DFT results

Within DFT-r2SCAN, SrCuSi (P63/mmc) is found to have a plasma frequency anisotropy ω$_p$,mid/ω$_p$,max along the principal axes of 1.

PtGaSi (Pnma) was studied in DFT-PBE, where its mean atomic volume equals 17.1 Å³ per atom.

Within r2SCAN+rVV10, LiInH$_4$ (I4$_1$/a) is found to have a total magnetic moment per atom of 0.00 Bohr magnetons per atom.

Within r2SCAN+rVV10, TlInCl$_6$ (R$\bar{3}$) is found to have a density ρ of 4.44 g cm⁻³, an E$_{hull}$ (compound itself excluded from the hull) of 51 meV atom⁻¹ and a cohesive energy of the solid of 2.76 eV atom⁻¹.

ordered GaSe$_{0.25}$S$_{0.75}$ (P3m1) was studied in r2SCAN+rVV10, where its mean atomic volume equals 22.3 Å³ per atom.

Within DFT-PBE, Pt$_2$Ga$_3$ (P$\bar{3}$m1) is found to have a mean density of states in a window of roughly ±0.2 eV centred on E$_F$ of 0.226 states/eV per atom.

CuFeS$_2$ (I$\bar{4}$2d) was studied in DFT-r2SCAN, where its ΔH$_f$ equals -0.54 eV atom⁻¹. When it is measured, the formation enthalpy is -190.4 kJ/mol (tetragonal, 298 K).

Within DFT-r2SCAN, H in an interstitial position (H$_{\mathrm{i}}$) in ErGa$_2$Al$_2$ (I4/mmm) (remark: 4f moments left out) is found to have a binding energy (BE) of one additional H atom of -0.47 eV, a lattice volume expansion due to a single hydrogen interstitial of 2.7 Å3 and a net cell magnetic moment change ΔM for one added H atom of 0.00 μB.